Simulation summary

formula  method  remark  result
WIr on N-terminated diamond(001)  r2SCAN with HSE06 band edges  this method failed its lab check  Ec − EF at the interface 3.40 eV; EF − Ev at the interface 1.90 eV
P63/mmc Ti(10-10) on C2/c CaGa4O7(100)  r2SCAN+rVV10 with HSE06 band edges  this method failed a lab check: a barrier's change between two metals on one substrate  Ec − EF at the interface 0.119 eV; EF − Ev at the interface 4.37 eV
ScZn/InAlAs₂(001) interface  r2SCAN with HSE06 band edges  this method failed its lab check  Ec − EF at the interface 0.23 eV; EF − Ev at the interface 1.13 eV
CuPd(110)/orthorhombic perovskite-type LaScO₃(100)  r2SCAN+rVV10 with HSE06 band edges  -  Ec − EF at the interface 2.91 eV
Ga(010)/C(001) (diamond type)  r2SCAN+rVV10 with HSE06 band edges  -  Ec − EF at the interface 4.45 eV
MoP/GaN(101̄0) interface  r2SCAN with HSE06 band edges  this method failed its lab check  Ec − EF at the interface 0.97 eV; EF − Ev at the interface 2.18 eV
ScIr/InAlAs₂(110) interface  r2SCAN with HSE06 band edges  this method failed its lab check  Ec − EF at the interface 0.42 eV; EF − Ev at the interface 0.94 eV
C2/m TaTe2(20-1) on C2/c Ta2O5(100)  r2SCAN+rVV10 with HSE06 band edges  this method failed a lab check: a barrier's change between two metals on one substrate  Ec − EF at the interface 0.937 eV; EF − Ev at the interface 3.75 eV
monolayer GaS on PtTe  r2SCAN+rVV10 with HSE06 band edges  this method failed a lab check: a barrier's change between two contacts, against spectra  Ec − EF at the interface 1.17 eV; EF − Ev at the interface 2.10 eV
Fm-3m Al(110) on Cmcm BaCu4S3(011)  r2SCAN+rVV10 with HSE06 band edges  this method failed a lab check: a barrier's change between two metals on one substrate  Ec − EF at the interface 0.0516 eV; EF − Ev at the interface 0.815 eV
Fm-3m HoTe(100) on Fm-3m ZrO2(111)  r2SCAN+rVV10 with HSE06 band edges  this method failed a lab check: a barrier's change between two metals on one substrate; 4f levels left out  Ec − EF at the interface 0.213 eV; EF − Ev at the interface 4.78 eV
GaS monolayer on a RhTe₂ electrode  r2SCAN+rVV10 with HSE06 band edges  this method failed a lab check: a barrier's change between two contacts, against spectra  Ec − EF at the interface 1.35 eV; EF − Ev at the interface 1.92 eV
In/AlSb(001) interface  r2SCAN with HSE06 band edges  this method failed a lab check: a barrier's change between two contacts on one III–V crystal; this method failed a lab check: a barrier's change between two nitrides or other such compounds on Si or Ge  Ec − EF at the interface 1.14 eV; EF − Ev at the interface 0.432 eV
Cd/ZnO(0001̄) interface  r2SCAN with HSE06 band edges  this method failed its lab check  Ec − EF at the interface 0.82 eV; EF − Ev at the interface 1.68 eV
monoclinic SrGa₄O₇(110) covered by fcc Al(100)  r2SCAN+rVV10 with HSE06 band edges  this method failed a lab check: a barrier's change between two metals on one substrate  Ec − EF at the interface 0.364 eV; EF − Ev at the interface 4.01 eV
tetragonal BaWO₄(101) covered by hexagonal Ru(0001)  r2SCAN+rVV10 with HSE06 band edges  this method failed a lab check: a barrier's change between two metals on one substrate  Ec − EF at the interface 1.57 eV; EF − Ev at the interface 4.65 eV
NiB/AlGaN₂(0001̄) interface  r2SCAN with HSE06 band edges  this method failed its lab check  Ec − EF at the interface 1.52 eV; EF − Ev at the interface 2.66 eV
PtSe₂ monolayer on an Ir(111) electrode  r2SCAN+rVV10 with HSE06 band edges  this method failed a lab check: a barrier's change between two contacts, against spectra  Ec − EF at the interface 1.144 eV; EF − Ev at the interface 0.597 eV
α-BaCu₂S₂(001) covered by orthorhombic TiGe₂(111)  r2SCAN+rVV10 with HSE06 band edges  this method failed a lab check: a barrier's change between two metals on one substrate  Ec − EF at the interface 1.45 eV; EF − Ev at the interface 0.58 eV
Ag(001)/orthorhombic perovskite-type LaGaO₃(120)  r2SCAN+rVV10 with HSE06 band edges  -  Ec − EF at the interface 2.33 eV
α-FeSi2 on Si(001), with segregated B  r2SCAN with HSE06 band edges  this method failed its lab check  Ec − EF at the interface 0.74 eV; EF − Ev at the interface 0.38 eV
TaPd₂/BeTe(001) interface  r2SCAN with HSE06 band edges  this method failed its lab check  Ec − EF at the interface 1.89 eV; EF − Ev at the interface 0.52 eV
V₃Ir/Si(111) interface  r2SCAN with HSE06 band edges  this method failed its lab check  Ec − EF at the interface 0.53 eV; EF − Ev at the interface 0.58 eV
MgY/AlGaN₂(101̄0) interface  r2SCAN with HSE06 band edges  this method failed its lab check  Ec − EF at the interface 1.80 eV; EF − Ev at the interface 2.38 eV